Simulation summary

Cs2Li2USe4 (C2/m, no. 12) by r2SCAN+rVV10 -> E_hull 0.0 meV/atom, cohesive energy 3.98 eV/atom, mass density 5.29 g/cm³, formation energy per atom including spin-orbit coupling -1.576 eV/atom
CePtBr6 (C2/m, no. 12) by r2SCAN+rVV10 -> E_hull 119 meV/atom, cohesive energy 3.55 eV/atom, mass density 5.25 g/cm³, formation energy per atom including spin-orbit coupling -1.128 eV/atom
KHg2O2I (P6_222, no. 180) by r2SCAN+rVV10 -> E_hull 0.0 meV/atom, cohesive energy 2.47 eV/atom, mass density 6.81 g/cm³, formation energy per atom including spin-orbit coupling -0.876 eV/atom
Li4FeAlO6 (C2, no. 5) by r2SCAN+U -> E_hull 0.0 meV/atom, mass density 3.53 g/cm³
Ba4Nd4Zn3PtO15 (P6_3mc, no. 186) by DFT (r2SCAN) (remark: 4f levels left out) -> E_hull 0.0 meV/atom, mass density 7.18 g/cm³, formation energy per atom including spin-orbit coupling -2.694 eV/atom
CeTi2O5 (P-1, no. 2) by r2SCAN+U -> E_hull 65 meV/atom, mass density 4.81 g/cm³
GdYH2I4 (P-6m2, no. 187) by r2SCAN+rVV10 -> E_hull 0.0 meV/atom, cohesive energy 3.78 eV/atom, mass density 5.85 g/cm³, formation energy per atom including spin-orbit coupling -1.378 eV/atom
Cs2IrO2Cl4 (I4/mmm, no. 139) by r2SCAN+rVV10 -> E_hull 102 meV/atom, cohesive energy 3.60 eV/atom, mass density 4.32 g/cm³, formation energy per atom including spin-orbit coupling -1.380 eV/atom
PbS (P63mc) by r2SCAN+rVV10 -> E_hull 65 meV/atom, cohesive energy 3.70 eV/atom, mass density 7.36 g/cm³, formation energy per atom including spin-orbit coupling -0.495 eV/atom [experiment: PbS (Fm-3m): cohesive energy = 137 kcal/mol, formation enthalpy = -100 kJ/mol (298 K); PbS (cubic, Fm-3m): density = 7500 kg/m³ (299 K)]
K2W2O7 (P2_1/c, no. 14) by DFT (r2SCAN) -> E_hull 0.0 meV/atom, cohesive energy 5.81 eV/atom, mass density 5.78 g/cm³, formation energy per atom including spin-orbit coupling -2.385 eV/atom
ordered Cs0.5RbLi0.5O (Pnnm, no. 58) by r2SCAN+rVV10 -> E_hull 52 meV/atom, cohesive energy 2.94 eV/atom, mass density 4.07 g/cm³
Ba6Pd2O (C2/c, no. 15) by DFT (r2SCAN) -> E_hull 49 meV/atom, cohesive energy 3.46 eV/atom, mass density 4.32 g/cm³
PbGaNbO5 (C2/c, no. 15) by DFT (r2SCAN) -> E_hull 24 meV/atom, cohesive energy 5.55 eV/atom, mass density 6.73 g/cm³, formation energy per atom including spin-orbit coupling -2.224 eV/atom
SiI3 (R-3, no. 148) by r2SCAN+rVV10 -> E_hull 0.0 meV/atom, cohesive energy 2.69 eV/atom, mass density 4.15 g/cm³, formation energy per atom including spin-orbit coupling -0.379 eV/atom
Rb2Mn3O4 (C2/c, no. 15) by r2SCAN+U -> E_hull 0.0 meV/atom, mass density 4.47 g/cm³
SmOBr (P4/nmm, no. 129) by r2SCAN+rVV10 (remark: 4f levels left out) -> E_hull 0.0 meV/atom, mass density 6.66 g/cm³ [experiment: density = 6.616 g/cm³]